Computed values

| Crystal | Space group | Method | Result |
|---|---|---|---|
| L12 Pd3Sn | Pm-3m | rSCAN | unit cell volume (Z = 1) 63.91 Å³; volume per atom 15.98 Å³ |
| Al32 N31 Sb1 | P-43m | r²SCAN | unit cell volume 693.1 Å³; number of atoms in the cell 64 |
| Mg1 O3 Zn2 | Cc | rigid-ion Morse (force field) | unit cell volume 283.4 Å³; number of atoms in the cell 24 |
| Al1 In3 P4 | R3m | GGA-PBEsol | unit cell volume (hexagonal axes) 578.2 Å³; number of formula units Z 3 |
| Ag3 Br6 Cl2 I1 | C2/m | HSE | unit cell volume 772.2 Å³; number of atoms in the cell 24; volume per atom 32.18 Å³ |
| Cd5 S4 Se2 Sn1 | P-3m1 | r2SCAN+rVV10 | unit cell volume 258.3 Å³; number of formula units Z 1 |
| ZrTiHf2O8 | Immm | r²SCAN | unit cell volume (24 atoms) 290.0 Å³ |
| F7 Nb1 Sc1 | P21 | HSE06+D3 | unit cell volume 226.1 Å³; number of atoms in the cell 18; volume per atom 12.56 Å³ |
| Mo2 Ta1 Ti1 | Fm-3m | EAM (force field) | unit cell volume (Z = 4) 264.0 Å³; volume per atom 16.50 Å³ |
| Cs2HfBr4I2 | I4/mmm | rSCAN | unit cell volume 719.2 Å³; number of atoms in the cell 18; volume per atom 39.96 Å³ |
| C9H8ClNO3 | P-1 | r2SCAN+rVV10 | unit cell volume 452.3 Å³; number of atoms in the cell 44; volume per atom 10.28 Å³ |
| rock-salt InN | Fm-3m | PET-OMAD-S (machine-learned potential) | unit cell volume 100.6 Å³; number of atoms in the cell 8; volume per atom 12.58 Å³ |
| NiAs-type BaO | - | DFT-LDA | unit cell volume 78.30 Å³; number of atoms in the cell 4; volume per atom 19.57 Å³ |
| ordered Ba0.5Sr0.5S0.5Te0.5 | R3m | r2SCAN+rVV10 | unit cell volume (hexagonal axes) 415.6 Å³; number of atoms in the cell 12; volume per atom 34.63 Å³ |
| In1 Sr2 Te4 Y1 | P2/m | GGA-PBEsol | unit cell volume (Z = 1) 269.9 Å³; volume per atom 33.74 Å³ |
| Ag1 Si1 Zn5 | P4/mmm | MS-PBEl | unit cell volume 110.8 Å³; number of formula units Z 1 |
| CsTaSBr4 | C2 | r²SCAN | unit cell volume 486.4 Å³; number of formula units Z 2 |
| Ca2 Mn3 O8 | C2/m | r2SCAN+U | unit cell volume (26 atoms) 299.8 Å³; volume per atom 11.53 Å³ |
| Cs2CaV2O7 | P21/c | r²SCAN | unit cell volume 885.1 Å³; number of atoms in the cell 48 |
| HgFeBrF4 | C2/m | r2SCAN+U+rVV10 | unit cell volume (28 atoms) 525.6 Å³ |
| N2 Ti1 Zn1 | P4/nmm | r²SCAN | unit cell volume (Z = 2) 97.76 Å³; volume per atom 12.22 Å³ |
| In1 S6 Sb1 Sr2 | Pmm2 | GGA-PBEsol | unit cell volume (10 atoms) 258.6 Å³ |
| Ba1 Bi2 O6 | P-31m | PBE0 | unit cell volume (9 atoms) 155.8 Å³ |
| Al3 Co1 Ge2 Mg3 | P-62m | r²SCAN | unit cell volume 150.1 Å³; number of formula units Z 1 |
| CaC2-type LaC2 | - | GGA-PBEsol | unit cell volume 98.87 Å³; number of formula units Z 2; volume per atom 16.48 Å³ |
| MgInSnSb | P4mm | PET-MAD-S 1.6 (machine-learned potential) | unit cell volume (4 atoms) 102.1 Å³; volume per atom 25.52 Å³ |
| Zn3SnHg2S6 | P1 | r²SCAN | unit cell volume (12 atoms) 281.3 Å³; volume per atom 23.44 Å³ |
| Al2 C1 S1 | R3m | GGA-PBEsol | unit cell volume (hexagonal axes) 189.1 Å³; number of atoms in the cell 12; volume per atom 15.75 Å³ |
| K5 N3 Si1 | P-62m | r²SCAN | unit cell volume 200.4 Å³; number of formula units Z 1; volume per atom 22.27 Å³ |
| Cs1 F3 Sr1 | P4/mbm | r²SCAN | unit cell volume (10 atoms) 214.6 Å³; volume per atom 21.46 Å³ |
| Rb4Ba2SnP4 | Cc | r2SCAN+rVV10 | unit cell volume (44 atoms) 1508 Å³; volume per atom 34.27 Å³ |
| O12 Sc4 Zr3 | R3 | HSE | unit cell volume (hexagonal axes) 728.5 Å³; number of formula units Z 3 |